DFT results

Within PBEsol+D3, rock salt magnesium sulphide is found to have a unit cell volume (8 atoms) of 137.1 Å³.
monoclinic thallous hydroxide in P2₁, No. 4 was studied in rev-vdW-DF2, where its volume of the conventional unit cell equals 101.8 Å³ and its number of atoms in the cell equals 6.
Within PET-OMAD-S (machine-learned potential), L12 PdAu₃ in Pm3̄m, No. 221 is found to have a volume of the unit cell of 65.05 Å³ and a number of formula units Z of 1.
Within r2SCAN meta-GGA, rhombohedral Bi₆O₈S in R3̄, No. 148 is found to have a conventional cell volume (hexagonal axes) of 829.8 Å³ and a number of atoms in the cell of 45.
Within SevenNet-0+D3(BJ) (machine-learned potential), trigonal ScAl₃S₄F₄ in P3m1, No. 156 is found to have a unit cell volume of 249.8 Å³ and a number of formula units Z of 1.
Within DFT (PBE), orthorhombic Rb₂Pd₃Se₄ in Fmmm, No. 69 is found to have a cell volume (36 atoms) of 1033 Å³.
tetragonal Mg₄RhCu in I422, No. 97 was studied in r2SCAN meta-GGA, where its unit cell volume equals 215.1 Å³ and its number of formula units Z equals 2.
Within DFT (PBE), rhombohedral strontium hafnate in R3m, No. 160 (remark: doubtful) is found to have a unit cell volume (hexagonal axes) of 211.0 Å³ and a number of formula units Z of 3.
cubic Ru₂GaAl in Fm3̄m, No. 225 was studied in DFT-LDA, where its unit cell volume equals 208.2 Å³ and its number of atoms in the cell equals 16.
Within r2SCAN meta-GGA, monoclinic La₂Gd₄O₉ in C2/m, No. 12 is found to have a unit-cell volume (30 atoms) of 459.3 Å³.
Within MACE-MPA-0 (machine-learned potential), cubic Hf₆Zr₂N in Fm3̄m, No. 225 is found to have a unit cell volume (36 atoms) of 729.9 Å³ and a volume per atom of 20.27 Å³.
Within MACE-MPA-0 (machine-learned potential), full-Heusler MnCu₂In is found to have a unit cell volume (Z = 4) of 242.3 Å³.
Ni5SnSi4 in Cmc21 was studied in r2SCAN meta-GGA, where its volume of the unit cell equals 521.2 Å³, its number of formula units Z equals 4 and its volume per atom equals 13.03 Å³.
B1 lead(II) telluride was studied in PET-OMAD-S (machine-learned potential), where its conventional cell volume equals 267.1 Å³ and its number of formula units Z equals 4.
Within r2SCAN meta-GGA, monoclinic Pb₄ZnTe₅ in C2/m, No. 12 is found to have a volume of the conventional unit cell of 658.3 Å³, a number of atoms in the cell of 20 and a volume per atom of 32.91 Å³.
monoclinic MoNbCN in P2₁/m, No. 11 was studied in DFT (PBEsol), where its volume of the unit cell equals 84.49 Å³ and its number of formula units Z equals 2.